Computed values

We ran DFT (PBEsol) on NaSr₃PbB₃N₆ (space group No. 166) and found that its cell volume per atom is 15.0 Å³ per atom.
We ran SOGGA on a P-for-S substitution (PS) (site 1 of 3) in BeLa₃LuS₇ (space group No. 173) (site fraction 1/14) (remark: doubtful) and found that its net magnetic moment of the simulation cell (spin only) is 0.945 μ_B.
When RaSc₂F₈ (space group No. 12) is calculated with r2SCAN meta-GGA, the lattice thermal conductivity along the a axis at 300 K from the Boltzmann transport equation with r2SCAN is 2.69 W m⁻¹ K⁻¹, the b-axis κl at T = 300 K obtained by solving the BTE with the r²SCAN functional is 2.12 W m⁻¹ K⁻¹, the c-axis phonon thermal conductivity κph at T = 300 K (Boltzmann transport equation, r²SCAN meta-GGA) is 2.93 W m⁻¹ K⁻¹, the MFP below which phonons contribute 50% of κ_lat at 300 K (r²SCAN, BTE) is 8.4 nm, the average lattice thermal conductivity κL at 300 K without isotope scattering (Boltzmann transport equation, r2SCAN) is 2.56 W m⁻¹ K⁻¹ and the 4-phonon to total scattering rate ratio for heat-carrying modes (phonon BTE, r2SCAN, 300 K) is 6.0 %.
When holes in Cu2ZrSeS2 (space group C2/m) is calculated with HSE06+SOC, the thermoelectric power at 600 K and a carrier density of 1e+18 cm⁻³ is 560 uV/K, the thermoelectric power at 600 K and a carrier density of 1e+19 cm⁻³ is 365 uV/K, the thermoelectric power at 600 K and a carrier density of 1e+20 cm⁻³ is 194 uV/K and the thermoelectric power at 600 K and a carrier density of 1e+21 cm⁻³ is 92 uV/K.
We ran WC on HfOSe (space group No. 129) (lattice parameters set to HfOS values) and found that its calculated min. direct gap is 0.472 eV.
We ran r2SCAN+SOC on a 2D form of Ge₂SbSe₃ (space group No. 11) (number of layers: 2) and found that its work function φ is 5.13 eV.
We ran r2SCAN+rVV10 shifted to the HSE06 gap on HoPaS₄ (space group No. 10) and found that its 589 nm index of refraction with vibration direction approximately normal to (100) is 2.42, its refractive index nb at 589 nm is 2.73 and its refractive index at 8° from [001] at a wavelength of 589 nm is 2.77.
We ran r2SCAN+rVV10 on C6H6CaCl2N2O (space group Pc) and found that its number of 1s electrons per hydrogen atom in filled states is 0.6, its occupied H 1s band centre relative to the VBM is -5.60 eV, its number of 3p electrons per chlorine atom in filled states is 5.8 and its occupied Cl 3p band centre relative to the VBM is -0.77 eV.